We ran DFT (PBEsol) on Al3GaP2As2 in P-4m2 and found that its min. optical phonon freq. at Γ (imag. as negative) is 80.70 cm⁻¹, its κ_l,avg (300 K) is 38.26 W/m-K, its phonon thermal conductivity perpendicular to the c-axis at 300 K is 41.97 W/m-K, its κ_L,c(300 K) is 30.85 W/m-K and its direction-averaged lattice contribution to the thermal conductivity at 300 K with every element isotopically pure is 38.79 W/m-K. We ran DFT (PBEsol) on rock-salt TiC in Fm-3m (+1.6% biaxial strain parallel to (110), zero out-of-plane strain) and found that its electron-phonon resistivity at 300 K is 14.1 μΩ cm. Experimentally, unstrained TiC (Fm-3m) has a resistivity of 52 μΩ cm. We ran r2SCAN meta-GGA on ScReSi in P-62m and found that its mean atomic volume is 15.8 Å³ per atom. When K2SbBr6 in P21/c is calculated with r²SCAN+rVV10, the mean atomic volume is 32.3 Å³ per atom. When WMnO4 in P2/c (double counting: following, kelvin: 600) is calculated with PBEsol+DMFT at 600 K, the spectral weight on magnetic ions normalised to the total at the poorer edge of the DMFT energy gap, assigned 0 if there is no gap or a broad band sets it is 4 % and the mean persistent Mn moment (DMFT) is 4.8 μ_B. When Ba3Al3Si2GeH3 in R3 is calculated with DFT (PBEsol), the density is 4.235 g/cm³, the average nearest-neighbor distance is 2.143 Å, the length of lattice vector a is 7.463 Å, the lattice constant c is 15.24 Å, the avg. distance from Ge to its 3 NNs is 2.538 Å and the avg. distance from Si to its 3 NNs is 2.510 Å. When the ZrN electrode on the HfO2/SiO2 bilayer (2.3 nm/0.7 nm) with 1 titanium and 1 zirconium atoms at the cap plane, 3 O-plane and 4 contact-plane sites unoccupied, and 3 oxygen atom(s) at the second plane is calculated with PBEsol interface line-up with HSE06 oxide band edges, the metal gate EWF is 4.03 eV. When MnSrO2 in I-42d is calculated with r²SCAN+U, the mean atomic volume is 15.3 Å³ per atom.